Computed values

ZrTa3N6 (space group P21/m, monoclinic)
functional: r2SCAN
mean net atomic charge of Zr from Bader analysis: 2.26 e
mean net atomic charge of Ta from Bader analysis: 2.58 e
mean net atomic charge of N from Bader analysis: -1.67 e

Cu2AuGa (space group P4/mmm, tetragonal)
functional: r2SCAN
mean net atomic charge of Cu from Bader analysis: 0.14 e
mean net atomic charge of Au from Bader analysis: -0.73 e
mean net atomic charge of Ga from Bader analysis: 0.45 e

KNbBr6 (space group F-43m, cubic)
functional: r2SCAN+rVV10
mean net atomic charge of K from Bader analysis: 0.89 e
mean net atomic charge of Nb from Bader analysis: 2.19 e
mean net atomic charge of Br from Bader analysis: -0.51 e

La2NiPt3Si4 (space group P-4m2, tetragonal)
functional: r2SCAN
mean net atomic charge of La from Bader analysis: 1.62 e
mean net atomic charge of Ni from Bader analysis: -0.30 e
mean net atomic charge of Pt from Bader analysis: -1.79 e
mean net atomic charge of Si from Bader analysis: 0.61 e

C16H8F4I2N2S (space group C2/c, monoclinic)
functional: r2SCAN+rVV10
mean net atomic charge of C from Bader analysis: 0.24 e
mean net atomic charge of H from Bader analysis: 0.09 e
mean net atomic charge of N from Bader analysis: -1.31 e
mean net atomic charge of S from Bader analysis: 0.20 e
mean net atomic charge of I from Bader analysis: 0.30 e
mean net atomic charge of F from Bader analysis: -0.69 e

Sc12FeIn3 (space group Cmmm, orthorhombic)
functional: r2SCAN
mean net atomic charge of Fe from Bader analysis: -2.68 e
mean net atomic charge of In from Bader analysis: -2.40 e

La2Cu3Au (space group Fmmm, orthorhombic)
functional: r2SCAN
mean net atomic charge of La from Bader analysis: 1.51 e
mean net atomic charge of Cu from Bader analysis: -0.59 e
mean net atomic charge of Au from Bader analysis: -1.25 e

AuSnF6 (space group P-1, triclinic)
functional: r2SCAN+rVV10
mean net atomic charge of Au from Bader analysis: 1.30 e
mean net atomic charge of Sn from Bader analysis: 2.83 e
mean net atomic charge of F from Bader analysis: -0.69 e

Pb5SnSe6 (space group C2/m, monoclinic)
functional: r2SCAN+rVV10
mean net atomic charge of Pb from Bader analysis: 0.94 e
mean net atomic charge of Sn from Bader analysis: 0.95 e
mean net atomic charge of Se from Bader analysis: -0.94 e

Y4Ni3RuSi4 (space group P-4m2, tetragonal)
functional: r2SCAN
mean net atomic charge of Y from Bader analysis: 1.55 e
mean net atomic charge of Ni from Bader analysis: -0.58 e
mean net atomic charge of Ru from Bader analysis: -1.16 e
mean net atomic charge of Si from Bader analysis: -0.82 e

K4Cu4OCl10 (space group C2/c, monoclinic)
functional: r2SCAN+U
mean net atomic charge of K from Bader analysis: 0.88 e
mean net atomic charge of Cu from Bader analysis: 1.07 e
mean net atomic charge of O from Bader analysis: -1.06 e
mean net atomic charge of Cl from Bader analysis: -0.67 e

VFe6Rh (space group P4/mmm)
functional: r2SCAN
mean net atomic charge of V from Bader analysis: 0.85 e
mean net atomic charge of Fe from Bader analysis: 0.00 e
mean net atomic charge of Rh from Bader analysis: -0.84 e

CaRuIrAs2 (space group I-4m2)
functional: r2SCAN
mean net atomic charge of Ca from Bader analysis: 1.47 e
mean net atomic charge of Ru from Bader analysis: -0.18 e
mean net atomic charge of Ir from Bader analysis: -0.69 e
mean net atomic charge of As from Bader analysis: -0.30 e

Cs2AgSbBr6 double perovskite (space group Fm-3m)
functional: r2SCAN+rVV10
mean net atomic charge of Cs from Bader analysis: 0.87 e
mean net atomic charge of Ag from Bader analysis: 0.55 e
mean net atomic charge of Sb from Bader analysis: 1.39 e
mean net atomic charge of Br from Bader analysis: -0.61 e

LiCdInO3 (space group P21/m, monoclinic)
functional: r2SCAN
mean net atomic charge of Li from Bader analysis: 0.91 e
mean net atomic charge of Cd from Bader analysis: 1.24 e
mean net atomic charge of In from Bader analysis: 1.88 e
mean net atomic charge of O from Bader analysis: -1.34 e

EuAcAl3O7 (space group P21, monoclinic)
functional: r2SCAN
mean net atomic charge of Eu from Bader analysis: 1.63 e
mean net atomic charge of Al from Bader analysis: 2.55 e
mean net atomic charge of Ac from Bader analysis: 2.33 e
mean net atomic charge of O from Bader analysis: -1.66 e

rock-salt TbSe (space group Fm-3m)
functional: r2SCAN
mean net atomic charge of Tb from Bader analysis: 1.60 e
mean net atomic charge of Se from Bader analysis: -1.60 e

Mo5Rh6Pd (space group Immm, orthorhombic)
functional: r2SCAN
mean net atomic charge of Mo from Bader analysis: 0.75 e
mean net atomic charge of Rh from Bader analysis: -0.56 e
mean net atomic charge of Pd from Bader analysis: -0.37 e

Rb2CoF6 (space group Fm-3m)
functional: r2SCAN+U
mean net atomic charge of Rb from Bader analysis: 0.93 e
mean net atomic charge of Co from Bader analysis: 1.98 e
mean net atomic charge of F from Bader analysis: -0.64 e

Ni2SbTe3 (space group C2/m, monoclinic)
functional: r2SCAN
mean net atomic charge of Ni from Bader analysis: -0.03 e
mean net atomic charge of Sb from Bader analysis: 0.26 e
mean net atomic charge of Te from Bader analysis: -0.06 e

Ca2CeThAs4 (space group P2/m, monoclinic)
functional: r2SCAN+rVV10
mean net atomic charge of Ca from Bader analysis: 1.45 e
mean net atomic charge of Ce from Bader analysis: 1.67 e
mean net atomic charge of Th from Bader analysis: 2.01 e
mean net atomic charge of As from Bader analysis: -1.64 e

Ca3Bi2F (space group Pnma, orthorhombic)
functional: r2SCAN+rVV10
mean net atomic charge of Ca from Bader analysis: 1.44 e
mean net atomic charge of Bi from Bader analysis: -1.71 e
mean net atomic charge of F from Bader analysis: -0.91 e

SrCaMnWO6 (space group F-43m)
functional: r2SCAN+U
mean net atomic charge of Sr from Bader analysis: 1.66 e
mean net atomic charge of Ca from Bader analysis: 1.68 e
mean net atomic charge of Mn from Bader analysis: 1.58 e
mean net atomic charge of W from Bader analysis: 3.19 e
mean net atomic charge of O from Bader analysis: -1.35 e

Mg5Pt10Si16 (space group F-43m)
functional: r2SCAN
mean net atomic charge of Mg from Bader analysis: 1.63 e
mean net atomic charge of Pt from Bader analysis: -1.82 e
mean net atomic charge of Si from Bader analysis: 0.63 e

Zr3Fe8Ge (space group R3m, rhombohedral)
functional: r2SCAN
mean net atomic charge of Zr from Bader analysis: 1.38 e
mean net atomic charge of Fe from Bader analysis: -0.45 e
mean net atomic charge of Ge from Bader analysis: -0.58 e

Na8SnSb4 (space group Fd-3m, cubic)
functional: r2SCAN+rVV10
mean net atomic charge of Na from Bader analysis: 0.81 e
mean net atomic charge of Sn from Bader analysis: 0.13 e
mean net atomic charge of Sb from Bader analysis: -1.65 e

C24H16Cd2N18 (space group P-1, triclinic)
functional: r2SCAN+rVV10
mean net atomic charge of Cd from Bader analysis: 1.34 e
mean net atomic charge of C from Bader analysis: 0.28 e
mean net atomic charge of N from Bader analysis: -0.60 e
mean net atomic charge of H from Bader analysis: 0.09 e

berryite (Ag2Pb3Bi7Cu3S16)
functional: r2SCAN
mean net atomic charge of Ag from Bader analysis: 0.43 e
mean net atomic charge of Pb from Bader analysis: 1.08 e
mean net atomic charge of Bi from Bader analysis: 1.33 e
mean net atomic charge of Cu from Bader analysis: 0.48 e
mean net atomic charge of S from Bader analysis: -0.93 e

NiIrTeO6 (space group P-31c, trigonal)
functional: r2SCAN+U
mean net atomic charge of Ni from Bader analysis: 1.43 e
mean net atomic charge of Ir from Bader analysis: 1.82 e
mean net atomic charge of Te from Bader analysis: 3.28 e
mean net atomic charge of O from Bader analysis: -1.09 e

BaLaGaO4 (space group P21/m, monoclinic)
functional: r2SCAN
mean net atomic charge of Ba from Bader analysis: 1.61 e
mean net atomic charge of La from Bader analysis: 2.11 e
mean net atomic charge of Ga from Bader analysis: 1.80 e
mean net atomic charge of O from Bader analysis: -1.38 e

MnTi2GeO6 (space group R3, rhombohedral)
functional: r2SCAN+U
mean net atomic charge of Mn from Bader analysis: 1.57 e
mean net atomic charge of Ti from Bader analysis: 2.34 e
mean net atomic charge of Ge from Bader analysis: 1.41 e
mean net atomic charge of O from Bader analysis: -1.28 e

YPd7Ge2 (space group I4/mmm, tetragonal)
functional: r2SCAN
mean net atomic charge of Y from Bader analysis: 1.75 e
mean net atomic charge of Pd from Bader analysis: -0.39 e
mean net atomic charge of Ge from Bader analysis: 0.49 e